According to DFT (r2SCAN), BPt2 in P6_3/mmc has a cell volume V of 76.74 Å³ and a number of formula units Z of 2.
At the Stillinger-Weber (force field) level, wurtzite HgTe in P6_3mc shows a cell volume V of 134.8 Å³ and a number of formula units Z of 2.
At the r2SCAN+SOC level, AgAuC6CuNa3 in Cm shows a cell volume V of 426.3 Å³ and a number of atoms in the cell of 24.
At the DFT (LDA) level, Al2Cu in Pmmm shows a cell volume V (6 atoms) of 82.92 Å³.
At the r2SCAN+rVV10 level, Ac3B2La3N7 in Cm shows a cell volume V of 502.2 Å³ and a number of formula units Z of 2.
According to DFT (r2SCAN), C4Co4LuY3 in I-42m has a cell volume V (24 atoms) of 358.2 Å³.
According to DFT (PBEsol), InGaAsSb in R3m has a cell volume V (hexagonal axes) of 343.1 Å³ and a number of formula units Z of 3.
According to hybrid DFT (HSE06), ordered Sc0.5Ga0.125Al0.375N in R3m has a cell volume V (hexagonal axes, 48 atoms) of 475.1 Å³.